Simulation summary

r²SCAN+rVV10 run on Y8GeTe4S3 (R-3m) finished: energy above hull (E_hull) = 24 meV/atom, cohesion energy = 5.46 eV/atom, total DOS at the Fermi energy = 0.41 per eV per atom, band-structure Sommerfeld coefficient γ_band = 15.4 mJ/(mol K²), ρ_calc = 5.68 g cm⁻³, formation energy with SOC = -1.826 eV/atom
r²SCAN run on MgZr₂Pd₉ (P4/mmm) finished: energy above hull (E_hull) = 0.0 meV/atom, cohesion energy = 4.91 eV/atom, total DOS at the Fermi energy = 0.39 per eV per atom, band-structure Sommerfeld coefficient γ_band = 11.0 mJ/(mol K²), ρ_calc = 10.22 g cm⁻³
r²SCAN run on La₆RuGe₂ (P6̄2m) finished: energy above hull (E_hull) = 57 meV/atom, cohesion energy = 4.77 eV/atom, total DOS at the Fermi energy = 0.77 per eV per atom, band-structure Sommerfeld coefficient γ_band = 16.38 mJ/(mol K²), ρ_calc = 6.98 g cm⁻³
r²SCAN run on ScMg₄In₅ (P4/mmm) finished: energy above hull (E_hull) = 47 meV/atom, cohesion energy = 2.50 eV/atom, total DOS at the Fermi energy = 0.39 per eV per atom, band-structure Sommerfeld coefficient γ_band = 9.1 mJ/(mol K²), ρ_calc = 5.27 g cm⁻³
r²SCAN+U run on K₂UW₃O₁₂ (R3̄m) finished: energy above hull (E_hull) = 58 meV/atom, total DOS at the Fermi energy = 0.13 per eV per atom, band-structure Sommerfeld coefficient γ_band = 5.4 mJ/(mol K²), ρ_calc = 6.02 g cm⁻³, DOS at the Fermi level (SOC included) = 0.14 per eV per atom
r²SCAN run on ScCo₄Sn₆ (I4̄2m) finished: energy above hull (E_hull) = 56 meV/atom, cohesion energy = 3.94 eV/atom, total DOS at the Fermi energy = 0.42 per eV per atom, band-structure Sommerfeld coefficient γ_band = 10.8 mJ/(mol K²), ρ_calc = 8.16 g cm⁻³, formation energy with SOC = -0.075 eV/atom
r²SCAN run on LaScNi₂P₂ (P3̄m1) finished: energy above hull (E_hull) = 22 meV/atom, cohesion energy = 5.26 eV/atom, total DOS at the Fermi energy = 0.34 per eV per atom, band-structure Sommerfeld coefficient γ_band = 4.80 mJ/(mol K²), ρ_calc = 6.01 g cm⁻³
r²SCAN run on Y₂ScAl₂ (P4/mbm) finished: energy above hull (E_hull) = 25 meV/atom, cohesion energy = 4.27 eV/atom, total DOS at the Fermi energy = 0.80 per eV per atom, band-structure Sommerfeld coefficient γ_band = 9.45 mJ/(mol K²), ρ_calc = 3.64 g cm⁻³
r²SCAN run on Y₅Ir₄In (P4/mmm) finished: energy above hull (E_hull) = 23 meV/atom, cohesion energy = 5.98 eV/atom, total DOS at the Fermi energy = 0.36 per eV per atom, band-structure Sommerfeld coefficient γ_band = 8.5 mJ/(mol K²), ρ_calc = 10.32 g cm⁻³, formation energy with SOC = -0.807 eV/atom
r²SCAN run on BaNi₂Ga₉ (P6/mmm) finished: energy above hull (E_hull) = 73 meV/atom, cohesion energy = 3.40 eV/atom, total DOS at the Fermi energy = 0.34 per eV per atom, band-structure Sommerfeld coefficient γ_band = 9.7 mJ/(mol K²), ρ_calc = 6.79 g cm⁻³
r²SCAN run on Ag₅Au₆Ga (Immm) finished: energy above hull (E_hull) = 24 meV/atom, cohesion energy = 3.22 eV/atom, total DOS at the Fermi energy = 0.28 per eV per atom, band-structure Sommerfeld coefficient γ_band = 7.9 mJ/(mol K²), ρ_calc = 14.36 g cm⁻³, formation energy with SOC = -0.076 eV/atom
r²SCAN run on Rh₅Ga₂As (Pbam) finished: energy above hull (E_hull) = 12 meV/atom, cohesion energy = 5.02 eV/atom, total DOS at the Fermi energy = 0.67 per eV per atom, band-structure Sommerfeld coefficient γ_band = 12.56 mJ/(mol K²), ρ_calc = 10.85 g cm⁻³
r²SCAN run on Y₃P₂ (Pnma) finished: energy above hull (E_hull) = 72 meV/atom, cohesion energy = 5.26 eV/atom, total DOS at the Fermi energy = 0.52 per eV per atom, band-structure Sommerfeld coefficient γ_band = 6.10 mJ/(mol K²), ρ_calc = 4.65 g cm⁻³
r²SCAN run on Ti4GeC2S (P-6m2) finished: energy above hull (E_hull) = 8 meV/atom, cohesion energy = 6.25 eV/atom, total DOS at the Fermi energy = 0.41 per eV per atom, band-structure Sommerfeld coefficient γ_band = 7.68 mJ/(mol K²), ρ_calc = 5.15 g cm⁻³
r²SCAN run on Zr₄NiCu (I422) finished: energy above hull (E_hull) = 15 meV/atom, cohesion energy = 5.42 eV/atom, total DOS at the Fermi energy = 0.93 per eV per atom, band-structure Sommerfeld coefficient γ_band = 13.08 mJ/(mol K²), ρ_calc = 7.23 g cm⁻³
r²SCAN run on Ti₆PdAl (C2/m) finished: energy above hull (E_hull) = 83 meV/atom, cohesion energy = 4.71 eV/atom, total DOS at the Fermi energy = 0.86 per eV per atom, band-structure Sommerfeld coefficient γ_band = 16.32 mJ/(mol K²), ρ_calc = 5.29 g cm⁻³
r²SCAN run on AuGaSn (P4/nmm) finished: energy above hull (E_hull) = 51 meV/atom, cohesion energy = 3.29 eV/atom, total DOS at the Fermi energy = 0.33 per eV per atom, band-structure Sommerfeld coefficient γ_band = 2.34 mJ/(mol K²), ρ_calc = 9.69 g cm⁻³, formation energy with SOC = -0.129 eV/atom
r²SCAN run on W₂Rh₅Pt₅ (C2/m) finished: energy above hull (E_hull) = 12 meV/atom, cohesion energy = 6.21 eV/atom, total DOS at the Fermi energy = 0.79 per eV per atom, band-structure Sommerfeld coefficient γ_band = 22.2 mJ/(mol K²), ρ_calc = 17.59 g cm⁻³, formation energy with SOC = -0.234 eV/atom
r²SCAN run on Y₃Al₄Ge₂ (C2/m) finished: energy above hull (E_hull) = 59 meV/atom, cohesion energy = 4.45 eV/atom, total DOS at the Fermi energy = 0.29 per eV per atom, band-structure Sommerfeld coefficient γ_band = 6.03 mJ/(mol K²), ρ_calc = 4.52 g cm⁻³
r²SCAN run on Pd₃Cu₂In (Cmmm) finished: energy above hull (E_hull) = 19 meV/atom, cohesion energy = 4.08 eV/atom, total DOS at the Fermi energy = 0.26 per eV per atom, band-structure Sommerfeld coefficient γ_band = 3.66 mJ/(mol K²), ρ_calc = 10.68 g cm⁻³
r²SCAN run on TiNbAlC (P6₃mc) finished: energy above hull (E_hull) = 0.0 meV/atom, cohesion energy = 6.30 eV/atom, total DOS at the Fermi energy = 0.32 per eV per atom, band-structure Sommerfeld coefficient γ_band = 3.00 mJ/(mol K²), ρ_calc = 5.27 g cm⁻³
r²SCAN run on Sc₃ON₂ (Immm) finished: energy above hull (E_hull) = 0.0 meV/atom, cohesion energy = 6.69 eV/atom, total DOS at the Fermi energy = 0.20 per eV per atom, band-structure Sommerfeld coefficient γ_band = 2.88 mJ/(mol K²), ρ_calc = 4.42 g cm⁻³
r²SCAN run on Hf₂InB₂ (Cmmm) finished: energy above hull (E_hull) = 112 meV/atom, cohesion energy = 6.17 eV/atom, total DOS at the Fermi energy = 0.29 per eV per atom, band-structure Sommerfeld coefficient γ_band = 3.40 mJ/(mol K²), ρ_calc = 11.06 g cm⁻³, formation energy with SOC = -0.672 eV/atom
r²SCAN run on Pd5InSi (P4/mmm) finished: energy above hull (E_hull) = 0.0 meV/atom, cohesion energy = 4.55 eV/atom, total DOS at the Fermi energy = 0.27 per eV per atom, band-structure Sommerfeld coefficient γ_band = 4.48 mJ/(mol K²), ρ_calc = 10.23 g cm⁻³
r²SCAN run on YAu₂Zn₄ (P4₂/mnm) finished: energy above hull (E_hull) = 19 meV/atom, cohesion energy = 2.86 eV/atom, total DOS at the Fermi energy = 0.32 per eV per atom, band-structure Sommerfeld coefficient γ_band = 5.18 mJ/(mol K²), ρ_calc = 10.04 g cm⁻³, formation energy with SOC = -0.473 eV/atom
r²SCAN run on Pd₆Cu₅Au (Cmmm) finished: energy above hull (E_hull) = 23 meV/atom, cohesion energy = 4.06 eV/atom, total DOS at the Fermi energy = 0.55 per eV per atom, band-structure Sommerfeld coefficient γ_band = 15.6 mJ/(mol K²), ρ_calc = 11.55 g cm⁻³, formation energy with SOC = -0.101 eV/atom
r²SCAN run on Nb₈Ga (Fmmm) finished: energy above hull (E_hull) = 67 meV/atom, cohesion energy = 6.09 eV/atom, total DOS at the Fermi energy = 0.87 per eV per atom, band-structure Sommerfeld coefficient γ_band = 18.45 mJ/(mol K²), ρ_calc = 8.46 g cm⁻³
r²SCAN run on ordered Ta₀.₅Nb₂.₅Ir (P4̄m2) finished: energy above hull (E_hull) = 0.0 meV/atom, cohesion energy = 7.29 eV/atom, total DOS at the Fermi energy = 0.49 per eV per atom, band-structure Sommerfeld coefficient γ_band = 4.60 mJ/(mol K²), ρ_calc = 12.53 g cm⁻³, formation energy with SOC = -0.512 eV/atom
r²SCAN run on Sr₃Cu₂In₉ (Immm) finished: energy above hull (E_hull) = 59 meV/atom, cohesion energy = 2.85 eV/atom, total DOS at the Fermi energy = 0.34 per eV per atom, band-structure Sommerfeld coefficient γ_band = 11.2 mJ/(mol K²), ρ_calc = 6.58 g cm⁻³
r²SCAN+U run on Pb3Mn2PaO9 (P-3m1) finished: energy above hull (E_hull) = 77 meV/atom, total DOS at the Fermi energy = 0.07 per eV per atom, band-structure Sommerfeld coefficient γ_band = 2.4 mJ/(mol K²), ρ_calc = 9.14 g cm⁻³, formation energy with SOC = -2.059 eV/atom
r²SCAN run on HfRhCuGa (F4̄3m) finished: energy above hull (E_hull) = 97 meV/atom, cohesion energy = 5.20 eV/atom, total DOS at the Fermi energy = 0.54 per eV per atom, band-structure Sommerfeld coefficient γ_band = 5.08 mJ/(mol K²), ρ_calc = 11.41 g cm⁻³, formation energy with SOC = -0.568 eV/atom
r²SCAN+rVV10 run on Y4GeBiTe2 (P2/m) finished: energy above hull (E_hull) = 17 meV/atom, cohesion energy = 5.04 eV/atom, total DOS at the Fermi energy = 0.26 per eV per atom, band-structure Sommerfeld coefficient γ_band = 4.96 mJ/(mol K²), ρ_calc = 6.43 g cm⁻³, formation energy with SOC = -1.403 eV/atom